First-principles data

Task: estimate the AM05 result for InAl3BAs5 [R3m].
Answer: volume of the unit cell (hexagonal axes, 30 atoms) 671.5 Å³

Task: estimate the SevenNet-l3i5 (machine-learned potential) result for TiY3O [#221].
Answer: unit cell volume 105.0 Å³ and number of formula units Z 1

Task: estimate the PBEsol result for Cd3SSe2 [P3m1].
Answer: unit-cell volume 323.4 Å³ and number of formula units Z 2

Task: estimate the PW91 result for AlSb [#216].
Answer: volume of the unit cell (8 atoms) 241.9 Å³ and volume per atom 30.24 Å³